DFT results

HSEsol predicts that LiBiS₂ [Fd3̄m, cubic] has a formation energy per atom of -0.80 eV/atom.

r2SCAN meta-GGA gives Ti₃V₂Ge₃ [P6₃/mcm, hexagonal] a formation energy per atom of -0.69 eV/atom.